Simulation summary

With r²SCAN, we obtain for ScCoGa (No. 12) a Sc-3d N(E_F) per eV per Sc atom of 0.48, a Co-3d N(E_F) per eV per Co atom of 0.46, a Ga-4s N(E_F) per eV per Ga atom of 0.026 and a Ga-4p N(E_F) per eV per Ga atom of 0.28.
With r²SCAN, we obtain for SrAu (No. 11) a Sr-4d N(E_F) per eV per Sr atom of 0.55 and an Au-5d N(E_F) per eV per Au atom of 0.036.